| Crystal | Space group | Functional | Computed Eg (with SOC) [eV] |
|---|---|---|---|
| Ba4FeTa10O30 | Imm2 | HSE06 | 2.59 |